Simulation summary

orthorhombic BaS₃Sn (Cmcm)
functional: r2SCAN+rVV10 shifted to the HSE06 gap
long-wavelength index of refraction: 2.71
ε_inf: 7.37
index of refraction at 589 nm: 2.91
static electronic birefringence: 0.060
optical birefringence at 589 nm: 0.133
direct absorption onset at α = 1 μm⁻¹: 1.25 eV

orthorhombic O₆Pa₂V (Pnnm)
functional: r2SCAN shifted to the HSE06 gap
long-wavelength index of refraction: 2.36
ε_inf: 5.58
index of refraction at 589 nm: 2.72
static electronic birefringence: 0.297
optical birefringence at 589 nm: 0.676
direct absorption onset at α = 1 μm⁻¹: 1.93 eV

triclinic C₁₄H₁₂ClIN₂O₃ (P1̄)
functional: r2SCAN+rVV10 shifted to the HSE06 gap
long-wavelength index of refraction: 1.82
ε_inf: 3.31
index of refraction at 589 nm: 1.88
static electronic birefringence: 0.404
optical birefringence at 589 nm: 0.460
νd: 19

cubic CsF₁₂Hg₄Na₃ (Im3̄)
functional: r2SCAN shifted to the HSE06 gap
long-wavelength index of refraction: 1.62
ε_inf: 2.63
index of refraction at 589 nm: 1.65
νd: 32
direct absorption onset at α = 1 μm⁻¹: 4.81 eV
calculated E_onset − Eg: 1.88 eV

trigonal F₆IrNaTl (P3̄1c)
functional: r2SCAN shifted to the HSE06 gap
long-wavelength index of refraction: 1.61
ε_inf: 2.60
index of refraction at 589 nm: 1.66
static electronic birefringence: 0.008
optical birefringence at 589 nm: 0.033
direct absorption onset at α = 1 μm⁻¹: 1.95 eV

MnRhSnO6 (P42nm)
functional: r2SCAN+U shifted to the HSE06 gap
long-wavelength index of refraction: 2.81
ε_inf: 7.89
index of refraction at 589 nm: 2.38
static electronic birefringence: 0.196
optical birefringence at 589 nm: 0.724
direct absorption onset at α = 1 μm⁻¹: 1.62 eV

orthorhombic BiInLa₂O₇ (Imma)
functional: r2SCAN shifted to the HSE06 gap
long-wavelength index of refraction: 2.12
ε_inf: 4.50
index of refraction at 589 nm: 2.22
static electronic birefringence: 0.068
optical birefringence at 589 nm: 0.079
direct absorption onset at α = 1 μm⁻¹: 2.71 eV

triclinic Ag₂O₁₁Te₄ (P1̄)
functional: r2SCAN shifted to the HSE06 gap
long-wavelength index of refraction: 2.21
ε_inf: 4.86
index of refraction at 589 nm: 2.31
static electronic birefringence: 0.099
optical birefringence at 589 nm: 0.119
νd: 12

trigonal CdF₆NiRh (P3̄1c)
functional: r2SCAN+U shifted to the HSE06 gap
long-wavelength index of refraction: 1.62
ε_inf: 2.63
index of refraction at 589 nm: 1.64
static electronic birefringence: 0.047
optical birefringence at 589 nm: 0.047
νd: 29

orthorhombic CuInLa₂Se₅ (Pnma)
functional: r2SCAN shifted to the HSE06 gap
long-wavelength index of refraction: 3.00
ε_inf: 9.02
index of refraction at 589 nm: 3.41
static electronic birefringence: 0.062
optical birefringence at 589 nm: 0.125
direct absorption onset at α = 1 μm⁻¹: 1.55 eV

monoclinic La₂S₆Tl₃U (C2/m)
functional: r2SCAN+rVV10 shifted to the HSE06 gap
long-wavelength index of refraction: 2.69
ε_inf: 7.22
index of refraction at 589 nm: 2.38
static electronic birefringence: 0.156
optical birefringence at 589 nm: 0.693
direct absorption onset at α = 1 μm⁻¹: 1.54 eV

Li2O2 (P-6m2)
functional: r2SCAN shifted to the HSE06 gap
long-wavelength index of refraction: 1.64
ε_inf: 2.69
index of refraction at 589 nm: 1.66
static electronic birefringence: 0.368
optical birefringence at 589 nm: 0.385
νd: 56

trigonal Cl₆LiMnTl (P312)
functional: r2SCAN+U+rVV10 shifted to the HSE06 gap
long-wavelength index of refraction: 2.08
ε_inf: 4.32
index of refraction at 589 nm: 2.37
static electronic birefringence: 0.001
optical birefringence at 589 nm: 0.060
direct absorption onset at α = 1 μm⁻¹: 2.16 eV

krauskopfite (BaSi₂O₄(OH)₂·2H₂O)
functional: r2SCAN shifted to the HSE06 gap
long-wavelength index of refraction: 1.58
ε_inf: 2.49
index of refraction at 589 nm: 1.59
static electronic birefringence: 0.024
optical birefringence at 589 nm: 0.024
νd: 78
measured: refractive index 1.587 (krauskopfite, at 589 nm, single value)

rhombohedral NiO₈S₂ (R3)
functional: r2SCAN+U shifted to the HSE06 gap
long-wavelength index of refraction: 1.84
ε_inf: 3.37
index of refraction at 589 nm: 1.91
static electronic birefringence: 0.048
optical birefringence at 589 nm: 0.118
direct absorption onset at α = 1 μm⁻¹: 1.58 eV

orthorhombic Cs₂CuO₄Pd (Amm2)
functional: r2SCAN shifted to the HSE06 gap
long-wavelength index of refraction: 2.17
ε_inf: 4.71
static electronic birefringence: 1.072
optical birefringence at 589 nm: 2.163
direct absorption onset at α = 1 μm⁻¹: 1.60 eV